YHf<sub>4</sub>S<sub>8</sub> (space group R-3m) / r²SCAN / d<sub>NN</sub>(Hf–S): 2.54 Å / d<sub>NN</sub>(Y–S): 2.70 Å
La<sub>3</sub>Au<sub>2</sub>Sn<sub>4</sub> (space group C2/m) / r²SCAN / free-carrier plasma frequency: 2.50 eV / rms band velocity at the Fermi level: 3.25 ×10⁵ m/s / ρλ: 27.8 ×10⁻¹⁶ Ω m² / plasma frequency along the direction where it is lowest: 2.31 eV / max. plasma freq.: 2.59 eV / electrical resistivity times electron mean free path (ρ·λ) for transport along the best axis: 24.2 ×10⁻¹⁶ Ω m²
Sb<sub>2</sub>Se<sub>2</sub>Te (space group R-3m), -3% strain along the [11-20] axis, no transverse cell relaxation / LDA / min. optical phonon freq. at Γ (imag. as negative): 60.96 1/cm
CuAlTe2 (space group I-42d) / r²SCAN / large-polaron binding energy for holes: 8 meV / Fröhlich binding energy for electrons: 5 meV
Ni2In-type Zr<sub>2</sub>Al / r²SCAN / square root of the c-axis mean-square displacement (MSD) of Zr at 298 K: 0.074 Å / u<sub>rms</sub>,⊥c(Zr, 298 K): 0.080 Å / square root of the c-axis mean-square displacement (MSD) of Al at 298 K: 0.082 Å / u<sub>rms</sub>,⊥c(Al, 298 K): 0.083 Å
CdPo (space group F-43m) / r2SCAN+SOC (remark: The undoped crystal's own electrons and holes change the coefficient by 10 μV/K or more up to 10¹⁹ per cm³ at 300 K, up to 10¹⁹ at 600 K and up to 10²⁰ at 900 K, and the second set's often at heavier doping and lower temperature too. Those values, of which some even have their sign reversed, hang on the gap, and on giving electrons and holes the same relaxation time. r2SCAN can close a real gap. HSE06 gives these bands no gap) / intrinsic thermopower at 300 K: -54 μV K⁻¹ / intrinsic thermopower at 600 K: -48 μV K⁻¹ / intrinsic thermopower at 900 K: -43 μV K⁻¹
HfTiAl (space group P63/mmc) / r²SCAN / average atomic basin volume of hafnium from Bader analysis: 18.5 Å^3 / average atomic basin volume of titanium from Bader analysis: 13.8 Å^3 / average atomic basin volume of aluminum from Bader analysis: 22.0 Å^3
Ba<sub>2</sub>CaWO<sub>6</sub> (space group I4/m), oxygen-site vacancy, Wyckoff 4e, fractional coordinates (0, 0, 0.27), defect formation energy minimized over allowed chemical potentials / r2SCAN with HSE06 band edges (remark: further charges may be stable) / formation energy with the Fermi level at midgap: -1.42 eV
NbVSn (space group I4mm) / r²SCAN / N_4d(E<sub>F</sub>) of Nb in states/(eV·Nb atom): 0.54 / N_3d(E<sub>F</sub>) of V in states/(eV·V atom): 0.60 / N_5s(E<sub>F</sub>) of Sn in states/(eV·Sn atom): 0.012 / N_5p(E<sub>F</sub>) of Sn in states/(eV·Sn atom): 0.067
BaGa<sub>2</sub>Ge<sub>2</sub>O<sub>8</sub> (space group C2/c) / r2SCAN shifted to the HSE06 gap / direct absorption onset at α = 1 μm⁻¹: 5.55 eV / calculated onset energy in excess of the band gap E<sub>g</sub>: 0.22 eV / direct absorption onset at α = 10 μm⁻¹: 6.11 eV / linear absorption coefficient (direct transitions, 589 nm): 0.00 per μm / ideal solar cell efficiency η (thickness L = 0.5 μm, direct absorption): 0.0 %
V<sub>6</sub>RhAs (space group Pm-3) / r²SCAN / average atomic basin volume of vanadium from Bader analysis: 11.2 Å^3 / average atomic basin volume of rhodium from Bader analysis: 20.2 Å^3 / average atomic basin volume of arsenic from Bader analysis: 18.9 Å^3
Mn<sub>2</sub>Ni<sub>8</sub>Ga<sub>3</sub>Al<sub>2</sub>Si(11-23) surface (space group R3m) / r²SCAN / surface energy per unit area: 1.72 J m⁻²
FeSi<sub>22</sub>O<sub>44</sub>(AsO<sub>4</sub>) (space group P1) / r²SCAN (remark: the magnetic order is undecided) / maximum local moment m<sub>max</sub>: 3.70 μ_B / volume magnetization μ<sub>0M</sub>: 0.06 T / lowest energy among non-FM spin configurations, referenced to FM: 0.0 meV per magnetic atom
HfZrRh<sub>2</sub>Pd<sub>2</sub>Ag<sub>2</sub> (space group Pmmm), SL with (m, n) = (1, 1) / PBEsol / reflectivity R(λ = 589 nm): 60.95 % / 589 nm refractive index: 5.810 / Im(ñ) at 589 nm: 3.624 / 193 nm refractive index: 1.220 / Im(ñ) at 193 nm: 2.012
Ba<sub>12</sub>FeSi<sub>3</sub>S<sub>20</sub> (space group Pm), for T = 300 K / r2SCAN+rVV10 / κ<sub>ph</sub> ∥ a: 1.0 W/m-K / κ<sub>lat</sub> (b axis): 1.1 W/m-K / c-axis phonon thermal conductivity k<sub>ph</sub>: 0.97 W/m-K
B-type Sc<sub>2</sub>O<sub>3</sub>, manganese substitutional on scandium, 4i site at (0.47, 0, 0.18), under the growth conditions most favorable for the defect / r2SCAN with HSE06 band edges (remark: further charges may be stable) / E<sub>f</sub>(q = +1, E<sub>F</sub> = E<sub>VBM</sub>): -2.18 eV / E<sub>f</sub>(q = -1, E<sub>F</sub> = E<sub>VBM</sub>): 3.55 eV